Simulation summary

formula & symmetry & case & method & remark & result \\
\hline
CuGaCr$_4$Te$_8$ (copper gallium chromium telluride) & F$\bar{4}$3m, #216 & - & r2SCAN+rVV10 & - & DOS at the Fermi level 0.082 per eV per atom \\
In4BiTe2 & I41/amd & - & r2SCAN+rVV10 & - & D(E$_F$) with spin-orbit interaction 0.40 per eV per atom \\
Mg-Pt compound MgPt$_8$ & I4/mmm, #139 & (110) surface, 5.9-Å-thick slab & DFT (PBEsol) & - & workfunction 5.60 eV \\
P21/c XeF4(10-2) on Cc BiScO3(010) & - & - & r2SCAN+rVV10 with HSE06 band edges & - & VBO (XeF$_4$ relative to BiScO$_3$) -1.24 eV \\
C$_{10}$H$_{14}$N$_8$O$_2$ & P$\bar{1}$, #2 & - & r2SCAN+rVV10 & - & CBM effective mass 1.60 mₑ \\
SrSi7P10 & P1 & - & DFT (r2SCAN) & signs depend on the cell's orientation & electronic part of the linear electro-optic coefficient r$_{11}$ 3.50 pm/V; electronic part of the linear electro-optic coefficient r$_{32}$ 2.94 pm/V; electronic part of the linear electro-optic coefficient r$_{43}$ 2.99 pm/V; electronic part of the linear electro-optic coefficient r$_{13}$ -2.37 pm/V; electronic part of the linear electro-optic coefficient r$_{51}$ -2.30 pm/V; electronic part of the linear electro-optic coefficient r$_{62}$ -1.69 pm/V \\
Y-Cr-Fe compound YCr$_3$Fe$_9$ & Imm2, #44 & - & r2SCAN with spin–orbit coupling & - & magnetic hardness parameter κ 0.36; spin magnetisation 1.24 T \\
NbRuSb half-Heusler & - & 600 K & DFT (r2SCAN) & - & phonon frequency below which 50% of the heat is carried for a grain size of 100 nm 104 cm-1; phonon frequency below which 90% of the heat is carried for a grain size of 100 nm 196 cm-1 \\
Sr-Mg-Cu compound SrMgCu$_4$ & F$\bar{4}$3m, #216 & - & DFT (r2SCAN) & - & bulk modulus B$_0$ 74 GPa \\
Pu2Au2In & P4/mbm & - & PET-OMat-S (machine-learned potential) & not the ground state & lowest Γ-point phonon frequency excluding acoustic modes (imaginary reported as negative) 37.93 cm-1 \\
In$_3$PSb$_2$ & Cm, #8 & - & MACE-MPA-0 (machine-learned potential) & - & bulk modulus B$_0$ 45 GPa \\
Sr-Mg-In compound Sr$_6$Mg$_5$In & Cmmm, #65 & - & DFT (r2SCAN) & - & bulk modulus B$_0$ 22 GPa \\
beta-LiAsSe$_2$ & - & - & DFT (r2SCAN) & - & max. phonon frequency 312 cm-1; highest zone-center longitudinal optical phonon frequency 300 cm-1; average phonon wavenumber 152 cm-1; Debye temperature from the first moment of the phonon density of states 291 K; maximum phonon gap 30 cm-1; ZPE 28.2 meV per atom \\
NpTh$_2$BaN$_5$ & Immm, orthorhombic & - & DFT (r2SCAN) & - & modulus of the thorium nuclear quadrupole coupling e²Qq/h 1404 MHz; highest nuclear quadrupole resonance frequency of thorium 373 MHz \\
HfOSe & P2$_1$3, #198 & electrons as charge carriers & HSE06 with spin–orbit coupling & - & Seebeck coefficient (1e+18 cm⁻³ doping, 600 K) -704 uV/K; Seebeck coefficient (1e+19 cm⁻³ doping, 600 K) -506 uV/K; Seebeck coefficient (1e+20 cm⁻³ doping, 600 K) -312 uV/K; Seebeck coefficient (1e+21 cm⁻³ doping, 600 K) -139 uV/K \\
LiYSSe & R3m, #160 & - & DD-r2SCANH & - & computed minimum direct energy gap 4.086 eV \\
LiTl$_2$GaF$_6$ (lithium thallium gallium fluoride) & Fm$\bar{3}$m, #225 & - & DFT (r2SCAN) & - & bulk modulus B$_0$ 53 GPa \\
K$_3$Ba$_2$RuO$_6$ (potassium barium ruthenium oxide) & C2/m, #12 & - & DFT (r2SCAN) & - & ⟨μ$_{spin}$(Ru)⟩ including induced moments 3 μB \\
wolframite-type FeNbO$_4$ & - & under biaxial strain of +2% in the (001) plane & MACE-MPA-0 (machine-learned potential) & - & total energy per atom referenced to zero strain 7.565 meV per atom; mean in-plane stress σ$_∥$ (positive = tensile) 5.132 GPa \\
Co-Cu-Al compound Co$_2$CuAl$_5$ & Pm, #6 & - & DFT (r2SCAN) & - & V/N 12.9 Å3/atom \\
Li-Ta-Os compound LiTa$_3$Os$_4$ & P4/mmm, #123 & (001) surface & DFT (r2SCAN) & - & specific surface energy 3.00 J/m^2 \\
orthorhombic CdP$_2$ & - & (001) in-plane biaxial strain of +2.4%, no out-of-plane cell relaxation & DFT (r2SCAN) & - & total energy per atom referenced to zero strain 11.61 meV per atom; mean in-plane stress σ$_∥$ (positive = tensile) 3.138 GPa \\
SrAg$_2$AlSi (strontium silver aluminum silicide) & Imm2, #44 & - & DFT (r2SCAN) & - & elastic stiffness constant C$_{11}$ 126 GPa; elastic stiffness constant C$_{12}$ 25.9 GPa; elastic stiffness constant C$_{13}$ 60.9 GPa; elastic stiffness constant C$_{22}$ 126 GPa; elastic stiffness constant C$_{23}$ 46.9 GPa; elastic stiffness constant C$_{33}$ 115 GPa \\
LiTl$_2$AsI$_6$ & R3, #146 & - & r2SCAN+rVV10 & - & per-atom electron population of the occupied Tl(6s) states 2.0; occupied Tl 6s band center relative to the valence band maximum -4.13 eV; per-atom electron population of the occupied Tl(6p) states 0.9; per-atom electron population of the occupied As(4s) states 2.0; occupied As 4s band center relative to the valence band maximum -10.27 eV; per-atom electron population of the occupied As(4p) states 2.7 \\
TaTe$_4$I & P$\bar{1}$, #2 & - & r2SCAN+rVV10 & - & m$_{dh}$* 0.86 mₑ; effective DOS N$_v$ (T = 300 K) 2e+19 cm⁻³; energy offset between the first and second valence bands 0.25 eV \\
BaGa$_2$HfO$_6$ (barium gallium hafnium oxide) & R$\bar{3}$, #148 & - & MACE-MPA-0+D3(BJ) (machine-learned potential) & - & G$_{VRH}$ 39.59 GPa; VRH Young's modulus 104.6 GPa; elastic stiffness coefficient c$_{11}$ 215.3 GPa; elastic stiffness coefficient c$_{12}$ 88.88 GPa; elastic stiffness coefficient c$_{13}$ 45.34 GPa; elastic stiffness coefficient c$_{33}$ 131.1 GPa \\
ZrIrBi & F-43m & - & DFT (r2SCAN) & - & band gap pressure coefficient 54.7 meV/GPa; computed band gap volume deformation potential -7.99 eV; computed dE_g^dir/d ln V -7.99 eV; bulk modulus (K) 146 GPa \\
NaAg$_2$InCl$_6$ (sodium silver indium chloride) & R3, #146 & (0001) in-plane biaxial strain of -4.5%, no out-of-plane cell relaxation & DFT (r2SCAN) & - & lowest Γ-point phonon frequency excluding acoustic modes (imaginary reported as negative) 41.67 cm-1; ⟨ε$_∞$⟩ 3.522; mean long-wavelength refractive index 1.877 \\
alpha-NdB$_3$O$_6$ & - & - & DFT (r2SCAN) & - & elastic stiffness constant C$_{44}$ 97.0 GPa; elastic stiffness constant C$_{55}$ 98.2 GPa; elastic stiffness constant C$_{66}$ 54.7 GPa; elastic stiffness constant C$_{15}$ 42.7 GPa; elastic stiffness constant C$_{25}$ 31.8 GPa; elastic stiffness constant C$_{35}$ 40.3 GPa \\
CaZnSn & P63mc & neutral Ca vacancy, Ca-rich & DFT (r2SCAN) & - & defect formation energy 2.14 eV \\
CaB$_2$C$_6$ & Cmmm, #65 & - & DFT (r2SCAN) & - & total magnetic moment per atom 0.00 μB/atom \\
HfMoCo$_2$Si$_2$ (hafnium molybdenum cobalt silicide) & Pmc2$_1$, #26 & (102) surface & DFT (r2SCAN) & - & E$_{ad}$ (intact N$_2$, r2SCAN) -0.76 eV \\